First-principles data

compound, symmetry, functional, remark, result
Ag1 Li1 O4 V1, #24, r²SCAN, the magnetic order is undecided, net magnetic moment μ 0.14 μB per atom
Ag1 Hg1 N1 O3, #187, HSE06+D3, -, net magnetic moment μ 0.00 μB per atom
F2 Hg1 Tl2, #139, optB86b-vdW, -, computed electronic band gap 1.98 eV
Cu1 Fe1 O4 Si1, #82, r2SCAN+rVV10, -, maximum on-site magnetic moment 3.64 μB; saturation magnetisation μ_0M_s 0.69 T; energy advantage of parallel spin alignment over the best alternative arrangement 8.3 meV per magnetic atom